Computed values

formula	space group	functional	result
Y3CuAu2Cd2In	Amm2	r²SCAN	Fermi-level density of states g(E_F) in the presence of SOC 0.58 per eV per atom
Sc2Cu2Sb	P4/mbm	r²SCAN	Fermi-level density of states g(E_F) in the presence of SOC 0.34 per eV per atom
SrLaSn2	P4/mmm	r²SCAN	Fermi-level density of states g(E_F) in the presence of SOC 0.55 per eV per atom
Tb2AuAl6Si4	R-3m	r²SCAN	Fermi-level density of states g(E_F) in the presence of SOC 0.22 per eV per atom
LuPa2O6	Immm	r²SCAN	Fermi-level density of states g(E_F) in the presence of SOC 0.60 per eV per atom
Y3Ir2Cu	Pnma	r²SCAN	Fermi-level density of states g(E_F) in the presence of SOC 0.47 per eV per atom; cohesive energy with SOC 5.50 eV atom⁻¹
YVSn	P4/nmm	r²SCAN	Fermi-level density of states g(E_F) in the presence of SOC 0.93 per eV per atom
Sc2IrAl8	P4/mmm	r²SCAN	Fermi-level density of states g(E_F) in the presence of SOC 0.29 per eV per atom; cohesive energy with SOC 4.53 eV atom⁻¹